Simulation summary

formula & symmetry & method & total magnetic moment [μB per formula unit] \\
\hline
KNiCoF6 (potassium nickel cobalt fluoride) & P2/m & r2SCAN+U & 0.00 \\